Simulation summary

According to r2SCAN meta-GGA, sodium thallium iridium oxide (Na$_{2}$Tl$_{2}$IrO$_{6}$) in C2/m has a total magnetic moment per atom of 0.09 μB/atom.